r2SCAN run on matlockite-type BaFCl finished: unit cell volume = 142.2 Å³, number of formula units Z = 2, volume per atom = 23.69 Å³
r2SCAN run on LaPt4Cu intermetallic (P-6m2) finished: volume of the conventional unit cell (Z = 1) = 108.7 Å³, volume per atom = 18.11 Å³
PBE+U run on zinc chromium iron oxide (ZnCrFeO4) (Imma) finished: unit cell volume = 307.4 Å³, number of atoms in the cell = 28
PBE run on lanthanum iron oxide (LaFeO3) (R3m) finished: cell volume (hexagonal axes, 15 atoms) = 186.2 Å³
rev-vdW-DF2 run on GaTlSeTe (Cm) finished: unit cell volume (Z = 2) = 226.4 Å³, volume per atom = 28.30 Å³
r2SCAN+U run on TcGaFeNi3O8 (R3m) finished: volume of the unit cell (hexagonal axes, Z = 3) = 440.6 Å³
r2SCAN+rVV10 run on C4H12Cl2CoN20 (P4nc) finished: unit cell volume = 746.5 Å³, number of formula units Z = 2
vdW-DF-C09 run on BaCuZn2 intermetallic (R-3m) finished: unit cell volume (hexagonal axes) = 268.5 Å³, number of formula units Z = 3, volume per atom = 22.38 Å³
PBEsol run on AgAsS2 (R-3) finished: unit cell volume (hexagonal axes) = 1475 Å³, number of formula units Z = 18
EAM (force field) run on AgCu3 intermetallic (Pmmn) finished: unit cell volume = 108.6 Å³, number of formula units Z = 2
r2SCAN+D3(BJ) run on Sn3Zn8GeO16 (Cm) finished: unit cell volume = 631.3 Å³, number of formula units Z = 2
HSE06+D3(BJ) run on MoVSe3Te (P3m1) finished: volume of the unit cell = 118.8 Å³, number of atoms in the cell = 6, volume per atom = 19.80 Å³